InNaGeS3 (P2_1/m) / r2SCAN+rVV10 / unit cell volume (Z = 2) 265.7 Å³